Calculated properties

InGeS3 [C2/m], at T = 300 K by r2SCAN+rVV10 → cubic-to-harmonic force ratio in percent at classical thermal displacements 17, four-phonon scattering as a percentage of all scattering of heat-carrying phonons 12, coherence contribution to lattice thermal conductivity in percent 5
VSe2O6 [P21/c], at T = 600 K by r2SCAN+U → cubic-to-harmonic force ratio in percent at classical thermal displacements 21, four-phonon scattering as a percentage of all scattering of heat-carrying phonons 23, coherence contribution to lattice thermal conductivity in percent 26
Cu2ZnSnS4 (copper zinc tin sulphide) [P-42m], at T = 300 K by DFT (r2SCAN) → cubic-to-harmonic force ratio in percent at classical thermal displacements 22, four-phonon scattering as a percentage of all scattering of heat-carrying phonons 18, coherence contribution to lattice thermal conductivity in percent 1
BaZn2(BO3)2 [P212121], at 300 K by DFT (r2SCAN) → cubic-to-harmonic force ratio in percent at classical thermal displacements 15
Lu2Ti2O7 (lutetium dititanate) [C2/m], at T = 600 K by DFT (r2SCAN) → cubic-to-harmonic force ratio in percent at classical thermal displacements 21, four-phonon scattering as a percentage of all scattering of heat-carrying phonons 17, coherence contribution to lattice thermal conductivity in percent 18
MoTaMnO6 [P42nm], at T = 600 K by r2SCAN+U → cubic-to-harmonic force ratio in percent at classical thermal displacements 21, four-phonon scattering as a percentage of all scattering of heat-carrying phonons 18, coherence contribution to lattice thermal conductivity in percent 32
Y6Sr2BaO12 [P-6], at T = 600 K by DFT (r2SCAN) → cubic-to-harmonic force ratio in percent at classical thermal displacements 22, four-phonon scattering as a percentage of all scattering of heat-carrying phonons 16, coherence contribution to lattice thermal conductivity in percent 40
Janus SnSeS [P3m1], at 300 K by r2SCAN+rVV10 → cubic-to-harmonic force ratio in percent at classical thermal displacements 16, four-phonon scattering as a percentage of all scattering of heat-carrying phonons 5, coherence contribution to lattice thermal conductivity in percent 1
CaFe2O4-type La2BaO4, at T = 300 K by DFT (r2SCAN) → cubic-to-harmonic force ratio in percent at classical thermal displacements 16, four-phonon scattering as a percentage of all scattering of heat-carrying phonons 17, coherence contribution to lattice thermal conductivity in percent 24
HgMgSe2 [Cm], at T = 300 K by r2SCAN+rVV10 → cubic-to-harmonic force ratio in percent at classical thermal displacements 25, four-phonon scattering as a percentage of all scattering of heat-carrying phonons 37, coherence contribution to lattice thermal conductivity in percent 15
RuPtSrO6 [P312], at T = 600 K by DFT (r2SCAN) → cubic-to-harmonic force ratio in percent at classical thermal displacements 23, four-phonon scattering as a percentage of all scattering of heat-carrying phonons 11, coherence contribution to lattice thermal conductivity in percent 12
Cd2GeSiAs4 [I-4], at T = 600 K by r2SCAN+rVV10 → cubic-to-harmonic force ratio in percent at classical thermal displacements 25, four-phonon scattering as a percentage of all scattering of heat-carrying phonons 25, coherence contribution to lattice thermal conductivity in percent 4
AlIn3P4 [P-43m], at T = 600 K by DFT (r2SCAN) → cubic-to-harmonic force ratio in percent at classical thermal displacements 23, four-phonon scattering as a percentage of all scattering of heat-carrying phonons 28, coherence contribution to lattice thermal conductivity in percent 1
KGdW2O8 (KGdW) [C2/c], at T = 300 K by DFT (r2SCAN) → cubic-to-harmonic force ratio in percent at classical thermal displacements 14, four-phonon scattering as a percentage of all scattering of heat-carrying phonons 10, coherence contribution to lattice thermal conductivity in percent 13
CrAg6SiO8 [I41/amd], at T = 300 K by DFT (r2SCAN) → cubic-to-harmonic force ratio in percent at classical thermal displacements 17, coherence contribution to lattice thermal conductivity in percent 37
Sc2MnS4 [C2/m], at T = 600 K by DFT (r2SCAN) → cubic-to-harmonic force ratio in percent at classical thermal displacements 26, four-phonon scattering as a percentage of all scattering of heat-carrying phonons 15, coherence contribution to lattice thermal conductivity in percent 18
AlCoCuSe4 [P4122], at T = 600 K by DFT (r2SCAN) → cubic-to-harmonic force ratio in percent at classical thermal displacements 29, four-phonon scattering as a percentage of all scattering of heat-carrying phonons 10, coherence contribution to lattice thermal conductivity in percent 10
Al4CoB2O10 [P21/c], at T = 300 K by r2SCAN+U → cubic-to-harmonic force ratio in percent at classical thermal displacements 11, four-phonon scattering as a percentage of all scattering of heat-carrying phonons 3, coherence contribution to lattice thermal conductivity in percent 6
NaBeSb [P63/mmc], at 600 K by DFT (r2SCAN) → cubic-to-harmonic force ratio in percent at classical thermal displacements 26, four-phonon scattering as a percentage of all scattering of heat-carrying phonons 37, coherence contribution to lattice thermal conductivity in percent 3
MoBaSbO6 [P312], at T = 300 K by r2SCAN+U → cubic-to-harmonic force ratio in percent at classical thermal displacements 15, four-phonon scattering as a percentage of all scattering of heat-carrying phonons 7, coherence contribution to lattice thermal conductivity in percent 8
FeSrNaF6 [P212121], at T = 300 K by r2SCAN+U → cubic-to-harmonic force ratio in percent at classical thermal displacements 22, four-phonon scattering as a percentage of all scattering of heat-carrying phonons 25, coherence contribution to lattice thermal conductivity in percent 60
Sc2Ba3H2O5 [I4/mmm], at T = 300 K by DFT (r2SCAN) → cubic-to-harmonic force ratio in percent at classical thermal displacements 14, four-phonon scattering as a percentage of all scattering of heat-carrying phonons 10, coherence contribution to lattice thermal conductivity in percent 5
GaLaTeO6 [P-31c], at T = 300 K by DFT (r2SCAN) → cubic-to-harmonic force ratio in percent at classical thermal displacements 13, four-phonon scattering as a percentage of all scattering of heat-carrying phonons 4, coherence contribution to lattice thermal conductivity in percent 5
CaGeSeO6 [P-31c], at T = 300 K by DFT (r2SCAN) → cubic-to-harmonic force ratio in percent at classical thermal displacements 11, four-phonon scattering as a percentage of all scattering of heat-carrying phonons 3, coherence contribution to lattice thermal conductivity in percent 3